rhombohedral Sc$_{8}$PSe$_{3}$S$_{4}$ in R$\bar{3}$m, No. 166; r²SCAN; formation energy relative to the convex hull 32 meV per atom; atomisation energy per atom 5.41 eV per atom; density of states at the Fermi level 0.48 per eV per atom; γ$_{bare}$ 18.1 mJ/(mol K²); volumetric mass density 4.17 g/cm^3
hexagonal Hf$_{2}$Fe$_{3}$Ge (hafnium iron germanide) in P6$_{3}$/mmc, No. 194; r²SCAN; formation energy relative to the convex hull 11 meV per atom; atomisation energy per atom 5.50 eV per atom; density of states at the Fermi level 0.36 per eV per atom; γ$_{bare}$ 5.10 mJ/(mol K²); volumetric mass density 11.32 g/cm^3; E$_{form}$ (SOC) -0.399 eV per atom
YAm3N4 in Cmmm; r²SCAN; formation energy relative to the convex hull 15 meV per atom; atomisation energy per atom 5.22 eV per atom; density of states at the Fermi level 0.66 per eV per atom; γ$_{bare}$ 12.40 mJ/(mol K²); volumetric mass density 11.81 g/cm^3; E$_{form}$ (SOC) -1.535 eV per atom
tetragonal Ir-Mn compound IrMn in P4/mmm, No. 123, +3.6% shear strain between [110] and [001]; PBEsol+DMFT; coefficient of the T-linear term in the electronic heat capacity 22.76 mJ/(mol K²)
NiAl2Se4 in C2/m; PBEsol+DMFT (remark: not the ground state); coefficient of the T-linear term in the electronic heat capacity 15.386 mJ/(mol K²)
orthorhombic NiAlO$_{4}$ (nickel aluminum oxide) in Pmmm, No. 47; PBEsol+DMFT; coefficient of the T-linear term in the electronic heat capacity 9.240 mJ/(mol K²)
CaCu5-type YCu$_{5}$ in P6/mmm, No. 191; r²SCAN; formation energy relative to the convex hull 0.0 meV per atom; atomisation energy per atom 4.13 eV per atom; density of states at the Fermi level 0.47 per eV per atom; γ$_{bare}$ 6.60 mJ/(mol K²); volumetric mass density 7.74 g/cm^3
amorphous Zn43In30Ga27 oxide; r2SCAN+rVV10 (remark: a learned potential made the glass); vibrational entropy (300 K) 2.66 k_B per atom; zero point energy E$_{ZP}$ 61.8 meV per atom